DFT results

| Compound | Space group | Functional | Volume of the unit cell [Å³] | Number of atoms in the cell | Volume per atom [Å³] |
|---|---|---|---|---|---|
| tantalum tetratelluride | P4/mcc | r2SCAN meta-GGA | 302.8 | 10 | 30.28 |
| KAsS2 | Cc | r2SCAN+rVV10 | 490.7 | 16 | 30.67 |